Task: estimate the r2SCAN with HSE06 band edges result for a Tm-for-Y substitution (Tm_Y) in monoclinic WYN3 [C2/c] (4e site (0, 0.09, 0.25)) (remark: 4f levels left out).
Answer: (1+/0) donor level above the valence band 0.01 eV and donor ionization energy (1+/0) 3.37 eV

Task: estimate the HSE result for Ga on Hf's site next to W on Hf's site in HfZrO4 [Pc] (an ordered alloy) (remark: a level of Ga_Hf–W_Hf may be missing).
Answer: (1-/2-) double acceptor level above the valence band 4.78 eV and (1-/2-) double acceptor level below the conduction band 0.81 eV

Task: estimate the DD-RSH-CAM result for the Ca self-interstitial (Ca_i) in monoclinic CaTe2O5 [P2_1/c] (remark: further charges may be stable).
Answer: (2+/0) transition level above the valence band 4.60 eV and (2+/0) transition level below the conduction band 1.59 eV

Q: What does r2SCAN with HSE06 band edges give for a B-for-Si substitution (B_Si) in 10H-SiC [P3m1] (Wyck. 1b, frac. coords. 1/3 2/3 0.1)?
A: The acceptor ionization energy (0/1-) is 0.65 eV and the (0/1-) acceptor level below the conduction band is 2.26 eV.
As measured, SiC (4H, P63mc) has a defect level above the valence band of 0.29 eV (for B, acceptor). As measured, SiC (6H, P63mc) has a defect level above the valence band of 0.73 eV (for B, acceptor, optical ionisation energy).

Task: estimate the r2SCAN with HSE06 band edges result for a Fe-for-Mg substitution (Fe_Mg) in orthorhombic MoMg3N4 [Pmn2_1] (Wyck. 4b, frac. coords. 0.25 0.33 0.5).
Answer: (2+/1+) double donor level above the valence band 0.34 eV, (2+/1+) double donor level below the conduction band 3.91 eV, (1+/0) donor level above the valence band 2.49 eV, donor ionization energy (1+/0) 1.77 eV, acceptor ionization energy (0/1-) 3.75 eV and (0/1-) acceptor level below the conduction band 0.51 eV

Task: estimate the r²SCAN result for a C-for-O substitution (C_O) in a-Zn–Sn–O (20 at.% Zn, 20 at.% Sn and 60 at.% O) (averaged over sites) (remark: the same calculation in HSE06 failed its lab check; a learned potential made the glass; only 3 of 6 sites gave a value).
Answer: (2+/1+) double donor level above the valence band 1.91 eV and (1+/0) donor level above the valence band 1.64 eV

Task: estimate the HSE result for Zn on the Si site (Zn_Si) in stannite-type ZnCu2SiS4.
Answer: (1-/2-) double acceptor level above the valence band 0.86 eV and (1-/2-) double acceptor level below the conduction band 1.68 eV

Q: What does r2SCAN with HSE06 band edges give for the Zn self-interstitial (Zn_i) in orthorhombic ZnCd3O4 [Pmn2_1] (remark: further charges may be stable)?
A: The (2+/1+) double donor level above the valence band is 1.26 eV, the (2+/1+) double donor level below the conduction band is 0.05 eV, the (1+/0) donor level above the valence band is 1.29 eV and the donor ionization energy (1+/0) is 0.01 eV.

Q: What does HSE give for In on the Ag site (In_Ag) in monoclinic InAgTeSe [Cc] (remark: further charges may be stable)?
A: The (2+/1+) double donor level above the valence band is 0.88 eV, the (2+/1+) double donor level below the conduction band is 0.04 eV, the (1+/0) donor level above the valence band is 0.91 eV and the donor ionization energy (1+/0) is 0.01 eV.

Q: What does r2SCAN with HSE06 band edges give for a Li-for-Be substitution (Li_Be) in cubic BeZn3Se4 [P-43m] (remark: further charges may be stable)?
A: The acceptor ionization energy (0/1-) is 0.17 eV and the (0/1-) acceptor level below the conduction band is 2.81 eV.

Task: estimate the r2SCAN with HSE06 band edges result for a Co-for-Cu substitution (Co_Cu) in orthorhombic CuAgS [Pnma].
Answer: (1+/0) donor level above the valence band 0.41 eV and donor ionization energy (1+/0) 0.82 eV

Task: estimate the DD-RSH-CAM result for N on S's site in stannite Cu2ZnGeS4 [I-42m].
Answer: acceptor ionization energy (0/1-) 1.28 eV and (0/1-) acceptor level below the conduction band 0.86 eV

Task: estimate the r2SCAN with HSE06 band edges result for an O vacancy defect (Vac_O) in orthorhombic AlGaO3 [Pna2_1] (4a (0.15, 0.83, 0.82)) (remark: further charges may be stable).
Answer: (2+/1+) double donor level above the valence band 4.07 eV, (2+/1+) double donor level below the conduction band 1.21 eV, (1+/0) donor level above the valence band 4.19 eV and donor ionization energy (1+/0) 1.09 eV

Q: What does HSE give for a Mg-for-Y substitution (Mg_Y) in trigonal YCaLiBr6 [P-31c] (remark: further charges may be stable)?
A: The acceptor ionization energy (0/1-) is 0.74 eV and the (0/1-) acceptor level below the conduction band is 4.48 eV.

Task: estimate the HSE result for a F-for-S substitution (F_S) in orthorhombic Mg4Te3S [Pmn2_1].
Answer: (1+/0) donor level above the valence band 2.35 eV, donor ionization energy (1+/0) 0.99 eV, acceptor ionization energy (0/1-) 2.41 eV and (0/1-) acceptor level below the conduction band 0.93 eV

Q: What does HSE give for a P vacancy defect (Vac_P) in orthorhombic YPS [Pnma]?
A: The (1+/0) donor level above the valence band is 0.40 eV, the donor ionization energy (1+/0) is 0.50 eV, the acceptor ionization energy (0/1-) is 0.41 eV and the (0/1-) acceptor level below the conduction band is 0.49 eV.

Task: estimate the HSE result for a P vacancy defect (Vac_P) in CuAu-type GaInP2.
Answer: (1+/0) donor level above the valence band 1.27 eV and donor ionization energy (1+/0) 0.49 eV

Q: What does r2SCAN with HSE06 band edges give for a B vacancy defect (Vac_B) in orthorhombic Sr2BN2F [Pnma]?
A: The (2+/1+) double donor level above the valence band is 0.89 eV, the (2+/1+) double donor level below the conduction band is 2.85 eV, the (1+/0) donor level above the valence band is 2.45 eV, the donor ionization energy (1+/0) is 1.29 eV, the acceptor ionization energy (0/1-) is 2.78 eV and the (0/1-) acceptor level below the conduction band is 0.96 eV.

Task: estimate the HSE result for a C-for-O substitution (C_O) in monoclinic Dy2O3 [C2/m] (2a (0, 0, 0)) (remark: 4f levels left out).
Answer: (4+/3+) transition level above the valence band 2.29 eV, (4+/3+) transition level below the conduction band 3.27 eV, acceptor ionization energy (0/1-) 2.86 eV, (0/1-) acceptor level below the conduction band 2.70 eV, (1-/2-) double acceptor level above the valence band 3.52 eV and (1-/2-) double acceptor level below the conduction band 2.03 eV

Task: estimate the r2SCAN with HSE06 band edges result for Zr on the Ba site (Zr_Ba) in K2NiF4-type ZrBa2O4 (remark: further charges may be stable).
Answer: (2+/1+) double donor level above the valence band 4.26 eV, (2+/1+) double donor level below the conduction band 0.34 eV, (1+/0) donor level above the valence band 4.48 eV and donor ionization energy (1+/0) 0.12 eV

Task: estimate the HSE result for a C-for-Sb substitution (C_Sb) in hexagonal Ba2Li2SbAs [P-6m2].
Answer: (1+/0) donor level above the valence band 0.30 eV, donor ionization energy (1+/0) 1.04 eV, acceptor ionization energy (0/1-) 0.72 eV and (0/1-) acceptor level below the conduction band 0.62 eV

Q: What does r2SCAN with HSE06 band edges give for a La vacancy defect (Vac_La) in rhombohedral MgLa2GeO6 [R-3]?
A: The (2-/3-) triple acceptor level above the valence band is 1.51 eV and the (2-/3-) triple acceptor level below the conduction band is 4.48 eV.

Q: What does r2SCAN with HSE06 band edges give for Ge vacancy in β-Ge3N4 [P63/m]?
A: The acceptor ionization energy (0/1-) is 2.63 eV, the (0/1-) acceptor level below the conduction band is 1.07 eV, the (3-/4-) transition level above the valence band is 2.90 eV and the (3-/4-) transition level below the conduction band is 0.80 eV.

Q: What does r2SCAN with HSE06 band edges give for Se vacancy in BiCuPdSe3 [P212121] (site 4a at 0.23 0.13 0.91) (remark: further charges may be stable)?
A: The (1+/0) donor level above the valence band is 0.29 eV and the donor ionization energy (1+/0) is 0.71 eV.